- Cu4CdZnSn2S8 [P-42m], lithium-on-cadmium substitution, Δμ at the growth limit of lowest defect ΔHf: r²SCAN with HSE06 band edges formation energy for EF in the middle of the band gap 0.25 eV
- hafnium titanate [P-1], native titanium interstitial: DFT-HSE06 (remark: further charges may be stable) zero-phonon transition energy for hole capture by the q = +3 defect 3.00 eV, dFC (hole capture, initial charge state +3) 1.03 eV, average phonon energy ⟨ħω⟩ for hole trapping at a defect of charge +3 71 meV, lower bound on the Huang–Rhys factor S for hole capture in charge state +3 14.6, classical energy barrier for hole capture by multiphonon emission at charge +3 0.94 eV, luminescence band maximum for radiative capture of a hole by the defect with charge +3 1.97 eV
- GdTiSbO6 [P312]: DFT-r2SCAN valence band effective density of states Nv at 300 K 5.5e+20 cm⁻³, valence-band separation Ev1 − Ev2 within the VBM spin channel 0.00 eV, absolute VBM↑–VBM↓ separation 0.06 eV
- BaSF6 [C2]: DFT-r2SCAN (remark: elastically unstable) C44 10.6 GPa, C55 18.3 GPa, C66 -0.3 GPa, C15 9.2 GPa, C25 -1.9 GPa, C35 6.8 GPa
- crystalline NbOs on a HfO2 substrate, with 4.5 O/nm² at the interface: DFT-r2SCAN (remark: a learned potential made the glass; this method failed its lab check) effective metal work function 4.230 eV
- La2CCl [R-3m]: r²SCAN, for the best-conducting or the mean polarisation (remark: above a zero of ε1 at 1.47 eV that is too damped to count) lowest plasmon resonance energy (max-conductivity or avg. polarization) 11.34 eV
- Mg14ZnSb [Amm2]: DFT-r2SCAN CIE L* 94, a* (CIELAB colour) 0.00, CIELAB b* (+ yellow, − blue) 0.00, colour coordinate C* (CIELAB) 0.00
- In2GaCrO6 [R3]: r²SCAN+U spontaneous magnetization 0.32 T
- Ba2Sr(BO3)2 [R-3m]: DFT-r2SCAN √⟨u_c²⟩ of O at 298 K 0.136 Å, √⟨u_⊥c²⟩ of O at 298 K 0.098 Å
- Sc4PtNi2Al [R-3m]: MACE-MPA-0 (machine-learned potential) lowest ω_opt(Γ) (< 0 if imaginary) 34.71 cm⁻¹
- BaAg2GeSe2Te2 [Fmm2]: DFT-PBEsol average DOS within approximately ±0.2 eV of the Fermi level 0.030 states/eV per atom
- Sc2RuGa [P4/mmm], under 1.5 GPa pressure: AM05 lowest ω_opt(Γ) (< 0 if imaginary) 134.1 cm⁻¹
- BaCuZn2Ga [Imm2]: DFT-r2SCAN crystallographic density Dx 6.275 g/cm3, mean nearest-neighbor separation 2.703 Å, a-axis length 4.528 Å, b 4.532 Å, c 10.35 Å, avg. NN distance at the Cu site (4 neighbors) 2.550 Å
- Rb4Np3PuO12 [C2/m]: r²SCAN+U enthalpy of formation -2.90 eV atom⁻¹
- FeCu2Ga4 [I4/mmm], -2% equibiaxial strain in (100): MACE-MPA-0 (machine-learned potential) energy relative to the unstrained structure 7.775 meV per atom, ⟨σ∥⟩ (tension positive) -4.499 GPa
- Ca2MnVO7 [Cm]: r²SCAN+U (remark: without LO-TO splitting) highest-frequency Γ mode without LO–TO splitting 925 cm⁻¹